Simulation summary

Task: estimate the r2SCAN result for Pd6InBi [P4/mmm].
Answer: volume of the unit cell (8 atoms) 132.4 Å³

Q: What does LDA give for GeSi3C3Sn [Pm]?
A: The volume of the unit cell (Z = 2) is 216.0 Å³.

Task: estimate the PET-OMat-S (machine-learned potential) result for Ge5Si [P3m1].
Answer: volume of the unit cell 139.4 Å³ and number of atoms in the cell 6

Q: What does PET-OMAD-S (machine-learned potential) give for Sr2Ca2Sb2Te [I4/mmm]?
A: The volume of the unit cell is 526.9 Å³ and the number of formula units Z is 2.

Q: What does PBE give for NaBiSTe [Pmm2]?
A: The volume of the unit cell (12 atoms) is 342.7 Å³.

Q: What does MS2 give for LiYSe2 [P3m1]?
A: The volume of the unit cell (4 atoms) is 100.3 Å³ and the volume per atom is 25.08 Å³.

Task: estimate the r2SCAN+rVV10 result for MgHg2Te3 [Imm2].
Answer: volume of the unit cell (12 atoms) 411.1 Å³

Task: estimate the r2SCAN result for MnCoSi [Ima2].
Answer: volume of the unit cell 428.8 Å³, number of atoms in the cell 36 and volume per atom 11.91 Å³

Task: estimate the PBE+U result for CsGdGeS4 [P212121].
Answer: volume of the unit cell (Z = 4) 817.6 Å³

Task: estimate the LDA result for HgZn2In [F-43m].
Answer: volume of the unit cell 308.3 Å³, number of atoms in the cell 16 and volume per atom 19.27 Å³

Task: estimate the r2SCAN result for Ti3Ni4Bi4 [I-42m].
Answer: volume of the unit cell 431.0 Å³ and number of formula units Z 2

Task: estimate the PBE result for Mg2Cu3Si [R-3m].
Answer: volume of the unit cell (hexagonal axes) 259.4 Å³ and number of atoms in the cell 18

Q: What does r2SCAN give for Hf2Pt2CuZn [Ibam]?
A: The volume of the unit cell (24 atoms) is 406.8 Å³.

Task: estimate the PBE result for CdTe [P63/mmc].
Answer: volume of the unit cell (Z = 2) 115.5 Å³ and volume per atom 28.87 Å³

Task: estimate the PBEsol result for SnGe3 [P3m1].
Answer: volume of the unit cell 102.8 Å³ and number of formula units Z 1

Task: estimate the PBEsol result for K2ScO6Cl [Fm-3m].
Answer: volume of the unit cell (Z = 4) 438.2 Å³ and volume per atom 10.95 Å³

Task: estimate the r2SCAN result for TiV2Mn3 [P4/mmm] (remark: doubtful).
Answer: volume of the unit cell 79.53 Å³ and number of formula units Z 1

Task: estimate the r2SCAN result for NbPd14Au [P4/mmm].
Answer: volume of the unit cell 243.0 Å³ and number of atoms in the cell 16

Q: What does MS-B86bl give for Heusler ZrPd2Al?
A: The volume of the unit cell (Z = 4) is 265.0 Å³ and the volume per atom is 16.56 Å³.

Q: What does PBE give for YPd2Al3 [P6/mmm]?
A: The volume of the unit cell is 106.5 Å³, the number of formula units Z is 1 and the volume per atom is 17.75 Å³.

Q: What does MACE-MPA-0 (machine-learned potential) give for GaAlBAs3 [Imm2]?
A: The volume of the unit cell is 242.3 Å³ and the number of atoms in the cell is 12.

Q: What does r2SCAN give for Hf6Ge7Se7 [I4/mmm]?
A: The volume of the unit cell is 776.4 Å³, the number of atoms in the cell is 40 and the volume per atom is 19.41 Å³.

Task: estimate the MACE-MPA-0 (machine-learned potential) result for TiNb5Fe4Pd2 [I4/mmm].
Answer: volume of the unit cell 359.4 Å³, number of atoms in the cell 24 and volume per atom 14.97 Å³

Q: What does PBEsol give for HfPd2Zn2 [I4/mmm]?
A: The volume of the unit cell is 154.9 Å³ and the number of atoms in the cell is 10.

Q: What does PBE give for bcc W?
A: The volume of the unit cell is 32.30 Å³ and the number of atoms in the cell is 2.

Q: What does r2SCAN give for L12 Pt3In [Pm-3m]?
A: The volume of the unit cell (4 atoms) is 64.68 Å³.

Q: What does PBEsol give for B3P2Sb [Cmc21]?
A: The volume of the unit cell is 323.4 Å³ and the number of formula units Z is 4.

Task: estimate the r2SCAN result for ordered AgTe0.5S0.5 [Cmc21].
Answer: volume of the unit cell (16 atoms) 397.7 Å³

Q: What does r2SCAN give for Y4In3 [R-3]?
A: The volume of the unit cell (hexagonal axes, 42 atoms) is 1154 Å³.

Task: estimate the LDA result for PbSn2Se2Te [P3m1].
Answer: volume of the unit cell 165.5 Å³ and number of atoms in the cell 6

Task: estimate the SevenNet-0 (machine-learned potential) result for ZrNiSn [P-62m].
Answer: volume of the unit cell 162.4 Å³ and number of formula units Z 3

Q: What does r2SCAN+rVV10 give for C6H10S2 [P21/c]?
A: The volume of the unit cell (72 atoms) is 751.0 Å³.